Ir2PbGa2 in #194
functional: r²SCAN+rVV10
unit cell volume: 183.7 Å³
number of formula units Z: 2
volume per atom: 18.37 Å³

Ta7BiP in #8
functional: r²SCAN+rVV10
unit cell volume: 2706 Å³
number of atoms in the cell: 144

AuIn4Sb in R-3m
functional: PET-MAD-S 1.6 (machine-learned potential)
unit cell volume (hexagonal axes, Z = 3): 485.9 Å³

NiPd2Te4 in #156
functional: vdW-DF-cx
unit cell volume (7 atoms): 151.6 Å³

LiSbZr2O6 in #12
functional: MACE-MPA-0 (machine-learned potential)
unit cell volume: 712.7 Å³
number of atoms in the cell: 40

platinum disulfide in #164
functional: r²SCAN+rVV10
remark: doubtful: it relaxed to a cell whose proportions differ from the given one's by over 8%
unit cell volume: 56.09 Å³
number of formula units Z: 1

face-centered cubic molybdenum
functional: PBEsol+SOC
unit cell volume (4 atoms): 62.39 Å³

KBiTi2O6 in C2/m
functional: DFT-HSE06
unit cell volume (20 atoms): 338.4 Å³